Within MACE-MPA-0 (machine-learned potential), KNaSe [Pnma] is found to have a cell volume V (12 atoms) of 343.5 Å³.
SrB2O2S2 [C2/c] was studied in r2SCAN meta-GGA, where its cell volume V (28 atoms) equals 531.4 Å³.
rhombohedral GaTi₂O [R3m, #160] was studied in DFT-LDA, where its cell volume V (hexagonal axes, 12 atoms) equals 146.1 Å³ and its volume per atom equals 12.18 Å³.
orthorhombic Ir₄KAs₂ [Cmmm, #65] was studied in r2SCAN meta-GGA, where its cell volume V (14 atoms) equals 273.7 Å³.
Within r2SCAN+U, KCr2F6 [Fdd2] is found to have a cell volume V (72 atoms) of 1141 Å³.
Within r2SCAN+D3, body-centered orthorhombic BeH₂ is found to have a cell volume V of 270.4 Å³, a number of formula units Z of 12 and a volume per atom of 7.510 Å³.
cubic ZnLi₂Au [F-43m, #216] was studied in PET-OMat-S (machine-learned potential), where its cell volume V (Z = 4) equals 241.7 Å³.
rock-salt ZnO [Fm-3m] was studied in PET-OMat-S (machine-learned potential), where its cell volume V equals 81.78 Å³ and its number of formula units Z equals 4.